DFT results

PdPtCuSn [I4̄m2] was studied in DFT-r2SCAN, where its elastic stiffness C11 equals 221 GPa, its elastic stiffness C12 equals 145 GPa, its elastic stiffness C13 equals 162 GPa, its elastic stiffness C33 equals 215 GPa, its elastic stiffness C44 equals 61.9 GPa and its elastic stiffness C66 equals 59.7 GPa.
Within DFT-r2SCAN, LaYMn₂Si₂C [Cm] is found to have an elastic stiffness C11 of 184 GPa, an elastic stiffness C12 of 44.4 GPa, an elastic stiffness C13 of 33.9 GPa, an elastic stiffness C22 of 184 GPa, an elastic stiffness C23 of 74.5 GPa and an elastic stiffness C33 of 151 GPa.
Within PET-OMat-S (machine-learned potential), MnFe₁₄Si [Cmmm] is found to have a formation enthalpy of -0.06 eV per atom.
In₂Ga₃AlSb₆ [P3m1] was studied in DFT-PBEsol, where its lowest zone-centre optic mode frequency (negative when imaginary) equals 24.62 cm^-1, its average lattice thermal conductivity at 300 K equals 9.637 W/m-K, its lattice thermal conductivity κ⊥ (normal to c) at 300 K equals 10.99 W/m-K and its isotropic average of the lattice thermal conductivity tensor at 300 K in the absence of isotopic disorder equals 9.739 W/m-K.
SrAm₂(PO₄)₂ [R3̄m] was studied in DFT-r2SCAN, where its average net Bader charge per Sr atom equals 1.69 e, its average net Bader charge per Am atom equals 1.61 e, its average net Bader charge per P atom equals 3.86 e and its average net Bader charge per O atom equals -1.58 e.
Ni₃Cu [I4/mmm] was studied in DFT-r2SCAN, where its incompressibility equals 205 GPa.
Hf–Ti–Y–O glass (18.8 at.% Hf, 10.3 at.% Ti, 5.1 at.% Y and 65.8 at.% O) was studied in r²SCAN+rVV10 (remark: a learned potential made the glass), where its high-frequency dielectric constant ε∞ equals 4.61 and its total static dielectric constant equals 22.6.
Ba₃FeSb₂O₉ [C2/m] was studied in r²SCAN+U, where its maximum spin moment within an atomic sphere equals 3.45 μ_B.
Ta₂GaC [R3m] was studied in DFT-r2SCAN, where its unscreened Drude plasma frequency ħω_p equals 5.09 eV, its smallest principal Drude plasma energy ħω_p equals 2.48 eV, its lowest plasmon energy equals 21.10 eV, its solar absorptance at zero transmittance equals 46 %, its T_vis of a 10 nm film equals 25 % and its width of the hyperbolic frequency range equals 0.04 eV.
Within BEEF-vdW, on RPBE's structures, the (111) surface plane of PtSi₂ [Fm3̄m] (slab: large) is found to have an adsorption energy ΔE_H calculated with the BEEF-vdW functional of -0.26 eV, a CO adsorption energy (BEEF-vdW) of -0.21 eV and a ΔE_H* − ΔE_CO* (BEEF-vdW) of -0.05 eV.
Within PET-OMat-S (machine-learned potential), FeNi₉Zn₂ [P4/mmm] is found to have a lowest zone-centre optic mode frequency (negative when imaginary) of 101.6 cm^-1.
Within r²SCAN with spin–orbit coupling, holes in SnO [Cmce] is found to have a Seebeck coefficient (1e+18 cm⁻³ doping, 900 K) of 735 μV K⁻¹, a Seebeck coefficient (1e+19 cm⁻³ doping, 900 K) of 537 μV K⁻¹, a Seebeck coefficient (1e+20 cm⁻³ doping, 900 K) of 343 μV K⁻¹ and a Seebeck coefficient (1e+21 cm⁻³ doping, 900 K) of 170 μV K⁻¹.
Within r²SCAN+U+rVV10 shifted to the HSE06 gap, VO(SO₄)·5H₂O [Pmn2₁] is found to have a direct absorption edge (α = 1 μm⁻¹) of 6.09 eV, a calculated energy difference ΔE (absorption onset minus band gap) of 1.20 eV, a direct absorption edge (α = 10 μm⁻¹) of 6.69 eV, a direct contribution to the absorption coefficient at 589 nm of 0.00 per μm and a limiting efficiency of a 0.5-micrometre-thick solar cell based on the direct absorption spectrum of 0.0 %.
Within DFT-r2SCAN, Sr₂Ca₇Mg₂ [C2/m] is found to have an average net Bader charge per Sr atom of 1.02 e, an average net Bader charge per Ca atom of 0.41 e and an average net Bader charge per Mg atom of -2.45 e.
Within r²SCAN+rVV10, FrSnBr3 [Pm-3m] is found to have an energy offset between the first and second valence bands of 2.96 eV.
Within r²SCAN+rVV10, BaYAgSe₂S [Cmcm] (absolute temperature 300 K) is found to have an intragrain lattice thermal conductivity along a for a grain size of 100 nm of 2.3 W/m-K, a b-axis lattice thermal conductivity of a single 100 nm grain of 1.2 W/m-K and a grain-interior phonon thermal conductivity parallel to c at 100 nm grain size of 1.9 W/m-K.
Within HSEsol, β-SrCN2 [R-3m] is found to have a calculated smallest direct gap of 5.33 eV.
Y₁₂Rh₆In [Im3̄] was studied in DFT-r2SCAN, where its ε2^inter(0.5 eV) equals 64, its ε2^inter(0.75 eV) equals 34, its ε2^inter(1 eV) equals 30, its ε2^inter(1.25 eV) equals 30, its ε2^inter(1.5 eV) equals 27 and its ε2^inter(2 eV) equals 20.
Within DFT-r2SCAN, BaSrZn2 [Pmc21] is found to have an average volume per atom of 33.4 Å³/atom.
Within DFT-r2SCAN, CaRh₂P₂ [I4/mmm] (remark: metallic, and in good metals electrons carry most of the heat) is found to have a Wiedemann–Franz electronic thermal conductivity at 300 K of 12 W/m-K, a bulk-to-shear modulus ratio of 1.87, a P-wave velocity VP of 6.17 km s⁻¹, a S-wave velocity VS of 3.45 km s⁻¹, an average sound velocity of 3.84 km s⁻¹, a Debye temperature (ΘD) of 458 K and a minimum phonon thermal conductivity of 1.2 W/m-K.
Mg₂CuGa₃ [Pmm2] was studied in DFT-r2SCAN, where its incompressibility equals 64 GPa.
An atomically thin sheet of WMoO₆ was studied in PBE0@PBE (remark: doubtful), where its electron affinity equals 6.71 eV.
Hf₂MoIn [P4/mmm] was studied in optB86b-vdW, where its lowest zone-centre optic mode frequency (negative when imaginary) equals 90.70 cm^-1.
CsZnVP6O18 [P1] was studied in r²SCAN+U, where its incompressibility equals 42 GPa.